Computed values

glassy 75.7SiO₂·8.1Al₂O₃·16.2SrO / r2SCAN+rVV10 (remark: a learned potential made the glass) / phonon entropy at 300 K 1.90 k_B per atom / zero-point energy (ZPE) 96.6 meV/atom
MgNiIn in I4mm / PBEsol+DMFT / electronic specific-heat coefficient γ 3.153 mJ/(mol K²)
Cd₂(SO₄)(OH)₂ in C2/c / r2SCAN / phonon entropy Sph(50 K) 25 J/(mol K) / phonon entropy Sph(100 K) 70 J/(mol K) / phonon entropy Sph(200 K) 147 J/(mol K) / phonon entropy Sph(298 K) 210 J/(mol K) / phonon entropy Sph(600 K) 352 J/(mol K) / phonon entropy Sph(1000 K) 473 J/(mol K)
AuP in Imma / r2SCAN / phonon entropy Sph(50 K) 15.4 J/(mol K) / phonon entropy Sph(100 K) 31.6 J/(mol K) / phonon entropy Sph(200 K) 54.6 J/(mol K) / phonon entropy Sph(298 K) 71.0 J/(mol K) / phonon entropy Sph(600 K) 103.4 J/(mol K) / phonon entropy Sph(1000 K) 128.4 J/(mol K)
FeSb2Se4 in C2/m / r2SCAN+rVV10 / constant-volume heat capacity at 50 K 77.0 J/(mol K) / constant-volume heat capacity at 100 K 133.7 J/(mol K) / constant-volume heat capacity at 200 K 162.4 J/(mol K) / constant-volume heat capacity at 298 K 168.7 J/(mol K) / constant-volume heat capacity at 600 K 172.9 J/(mol K) / constant-volume heat capacity at 1000 K 174.3 J/(mol K)
CaMoB₄ in P6/mmm / r2SCAN / hull distance 75 meV/atom / cohesive energy 5.80 eV per atom / total DOS at the Fermi energy 0.19 per eV per atom / Sommerfeld constant without mass enhancement 2.70 mJ/(mol K²) / calculated density 4.95 g cm⁻³
wurtzite CdO / r2SCAN / phonon entropy Sph(50 K) 9.6 J/(mol K) / phonon entropy Sph(100 K) 22.2 J/(mol K) / phonon entropy Sph(200 K) 43.0 J/(mol K) / phonon entropy Sph(298 K) 58.8 J/(mol K) / phonon entropy Sph(600 K) 90.8 J/(mol K) / phonon entropy Sph(1000 K) 115.6 J/(mol K); vs measured: CdO (monteponite, Fm-3m): standard entropy = 54.8 J/(mol K) (298.15 K)
WMoGe₂Si₂ in Cm / PBEsol+DMFT / electronic specific-heat coefficient γ 1.428 mJ/(mol K²)
ZrNb₈ in I4/mmm / r2SCAN, harmonic, at constant volume / harmonic vibrational heat capacity at 298 K calculated with r2SCAN 216.0 J/(mol K)
Ti6C4P in Cmcm / r2SCAN / hull distance 0.0 meV/atom / cohesive energy 6.71 eV per atom / total DOS at the Fermi energy 0.21 per eV per atom / Sommerfeld constant without mass enhancement 5.5 mJ/(mol K²) / calculated density 4.76 g cm⁻³
glassy Si₀.₆₂Al₀.₂₇Ca₀.₁₁O₀.₉₃₃N₀.₅₄₈ / r2SCAN+rVV10 (remark: a learned potential made the glass) / phonon entropy at 300 K 1.56 k_B per atom / zero-point energy (ZPE) 99.7 meV/atom
Ni₈RhPt₂ in C2/m / r2SCAN / hull distance 18 meV/atom / cohesive energy 4.96 eV per atom / total DOS at the Fermi energy 1.10 per eV per atom / Sommerfeld constant without mass enhancement 28.6 mJ/(mol K²) / calculated density 12.24 g cm⁻³ / formation energy per atom including spin-orbit coupling -0.046 eV per atom